Computed values

crystal	space group	theory	result
In3NPAs	Cm	MACE-MPA-0 (machine-learned potential)	cell volume V 559.2 Å³; number of atoms in the cell 24; volume per atom 23.30 Å³
Ga3Sn	#221	DFT-LDA	cell volume V (Z = 1) 78.52 Å³
Co3S4	#227	WC	cell volume V 775.4 Å³; number of formula units Z 8
NbP	#43	DFT (PBE)	cell volume V (16 atoms) 256.0 Å³
AlGaY	#187	r2SCAN meta-GGA	cell volume V 64.17 Å³; number of atoms in the cell 3; volume per atom 21.39 Å³
In2SeTe	#46	r2SCAN meta-GGA	cell volume V 495.0 Å³; number of formula units Z 4
AsIn3Sb2	#164	MACE-MPA-0 (machine-learned potential)	cell volume V 161.4 Å³; number of atoms in the cell 6
BaLiPuS3	#11	r2SCAN+rVV10	cell volume V 305.2 Å³; number of formula units Z 2; volume per atom 25.43 Å³
CsRbSe	#129	HSE06 hybrid DFT	cell volume V 265.7 Å³; number of formula units Z 2
O15Pb5TiZr4	#8	HSE06 hybrid DFT	cell volume V 715.5 Å³; number of atoms in the cell 50
Na2Se4SiSr	#121	r2SCAN meta-GGA	cell volume V (Z = 2) 431.4 Å³; volume per atom 26.96 Å³
AlBr5Na2	#63	r2SCAN+rVV10	cell volume V (32 atoms) 955.8 Å³